Simulation summary

| crystal | space group | system | functional | result |
|---|---|---|---|---|
| orthorhombic Zr₃Ni₄Si₄ | Immm | - | r2SCAN meta-GGA | bulk modulus 181 GPa |
| monoclinic BaS₂ | C2/c | As_{S} defect | r2SCAN+rVV10 with HSE06 band edges | unpaired electrons (charge 0) 1; unpaired electrons (charge -1) 0.00 |
| rhombohedral CsK₂PuF₆ | R3 | - | r2SCAN meta-GGA | net moment 0.50 μB/atom |
| orthorhombic FePtSi(100) surface | Pnma | - | r2SCAN meta-GGA | work function 4.36 eV |